First-principles data

With MACE-MPA-0 (machine-learned potential), we obtain for strontium zincate (SrZnO$_{2}$) in R-3m, No. 166 a unit cell volume (hexagonal axes, Z = 3) of 232.7 Å³.

With rev-vdW-DF2, we obtain for BiSb$_{3}$Se$_{3}$Te$_{3}$ in R3m, No. 160 a volume of the unit cell (hexagonal axes) of 908.6 Å³ and a number of atoms in the cell of 30.

With DFT (r2SCAN), we obtain for LuCr$_{2}$Si$_{2}$ in I4/mmm, No. 139 a volume of the conventional unit cell of 162.5 Å³, a number of atoms in the cell of 10 and a volume per atom of 16.25 Å³.

With optB86b-vdW, we obtain for Ti3Pd in Pm-3n a unit cell volume (8 atoms) of 126.5 Å³ and a volume per atom of 15.81 Å³.

Calculations on K$_{2}$YTe$_{2}$F in Cmmm, No. 65 with PET-MAD-S 1.6 (machine-learned potential) yield a unit cell volume of 374.8 Å³ and a number of formula units Z of 2.

With GFN1-xTB (tight binding), we obtain for Ga$_{3}$AlPAs$_{3}$ in R3m, No. 160 a unit cell volume (hexagonal axes) of 552.1 Å³ and a number of formula units Z of 3.

Calculations on ordered Al$_{0.5}$Ga$_{0.5}$H$_{3}$ in Imma, No. 74 with DFT (r2SCAN) yield a unit-cell volume of 382.1 Å³ and a number of atoms in the cell of 32.

Calculations on KRu$_{4}$O$_{8}$ in I4/m, No. 87 with DFT-PBE yield a cell volume V (26 atoms) of 313.3 Å³.

Calculations on TaV$_{2}$Co$_{6}$Ni$_{3}$ in R-3m, No. 166 with DFT (r2SCAN) (remark: doubtful) yield a cell volume V (hexagonal axes) of 405.6 Å³ and a number of atoms in the cell of 36.

With DFT (r2SCAN), we obtain for TiRh$_{2}$Cu in P4/mmm, No. 123 a unit cell volume (4 atoms) of 53.72 Å³.

With rev-vdW-DF2, we obtain for HfSn$_{2}$C$_{3}$ in P3m1, No. 156 a unit cell volume of 97.90 Å³, a number of formula units Z of 1 and a volume per atom of 16.32 Å³.

Calculations on Cu$_{3}$Sn in P6$_{3}$/mmc, No. 194 with DFT-PBE yield a volume of the unit cell of 117.3 Å³ and a number of atoms in the cell of 8.

Calculations on Sr$_{2}$AgAl in P2$_{1}$/m, No. 11 with DFT-PBEsol yield a unit cell volume (Z = 2) of 252.4 Å³ and a volume per atom of 31.55 Å³.

Calculations on LaCo2H6 in Cmmm with DFT (r2SCAN) yield a volume of the conventional unit cell of 154.1 Å³ and a number of atoms in the cell of 18.

Calculations on RbAgC2 in P4/mmm with DFT-PBEsol yield a cell volume (4 atoms) of 104.6 Å³ and a volume per atom of 26.14 Å³.

Calculations on CsRbO in F-43m, No. 216 with MACE-MPA-0 (machine-learned potential) yield a unit cell volume of 350.0 Å³ and a number of formula units Z of 4.

Calculations on FrRbK$_{2}$Br$_{3}$Cl in Pm, No. 6 with PET-MAD-S 1.6 (machine-learned potential) yield a unit cell volume of 321.9 Å³ and a number of atoms in the cell of 8.

With DFT (r2SCAN), we obtain for Ca$_{4}$MnN$_{4}$ in P-1, No. 2 a volume of the unit cell (18 atoms) of 268.4 Å³.

Calculations on A15 wolfram with DFT (r2SCAN) yield a unit cell volume of 129.1 Å³, a number of atoms in the cell of 8 and a volume per atom of 16.14 Å³.

With DFT (r2SCAN), we obtain for LiC in Immm a volume of the conventional unit cell (Z = 4) of 92.80 Å³ and a volume per atom of 11.60 Å³.

Calculations on Sb$_{4}$S$_{3}$SeTe$_{2}$ in R3m, No. 160 with r²SCAN+D3(BJ)-ATM yield a unit cell volume (hexagonal axes) of 823.6 Å³ and a number of formula units Z of 3.

Calculations on Sc$_{4}$Pd$_{3}$Zn in P4/mmm, No. 123 with DFT (r2SCAN) yield a cell volume of 143.8 Å³, a number of atoms in the cell of 8 and a volume per atom of 17.98 Å³.

With DFT (r2SCAN), we obtain for Ba$_{6}$MoW$_{3}$O$_{18}$ in R3, No. 146 a unit-cell volume (hexagonal axes, 84 atoms) of 1249 Å³.

With DFT (r2SCAN), we obtain for CaEu(CN2)Cl2 in Cm a unit cell volume of 271.6 Å³ and a number of formula units Z of 2.

Calculations on Cs3RbNi4O8 in Cm with DFT (r2SCAN) yield a unit cell volume (32 atoms) of 588.5 Å³.

With GFN1-xTB (tight binding), we obtain for ordered In$_{0.2}$Ga$_{0.8}$As in R3m, No. 160 a volume of the unit cell (hexagonal axes, 30 atoms) of 727.5 Å³ and a volume per atom of 24.25 Å³.

With HSE06+D3(BJ), we obtain for ZnTlF6 in P-1 a volume of the unit cell (8 atoms) of 116.9 Å³.

Calculations on Tl2InSbS4 in I-42m with AM05 yield a volume of the conventional unit cell of 452.8 Å³, a number of formula units Z of 2 and a volume per atom of 28.30 Å³.

Calculations on Ag$_{2}$GeTe$_{3}$ in Cmc2$_{1}$, No. 36 with r²SCAN+SOC yield a volume of the unit cell of 755.1 Å³ and a number of atoms in the cell of 24.

With hybrid DFT (HSE06), we obtain for YCo$_{2}$P$_{2}$ in Fmmm, No. 69 a unit-cell volume of 272.7 Å³ and a number of formula units Z of 4.

Calculations on InGaN2 in Cm with DFT-PBEsol yield a cell volume V of 213.2 Å³ and a number of formula units Z of 4.

Calculations on HfSi$_{2}$N$_{4}$ in R3m, No. 160 with GFN1-xTB (tight binding) yield a unit cell volume (hexagonal axes, Z = 6) of 424.8 Å³.